When ZrAs2 (Pnma) is calculated with r2SCAN meta-GGA, the conventional cell volume is 230.6 Å³, the number of formula units Z is 4 and the volume per atom is 19.22 Å³. When YHfSnN3 (C2/m) is calculated with r2SCAN+rVV10, the conventional cell volume (Z = 16) is 1395 Å³.